{"formula": "SrZrRh2", "sg": "P4/mmm", "xc": "DFT (PBEsol)", "cell volume per atom [A^3/atom]": 19.7}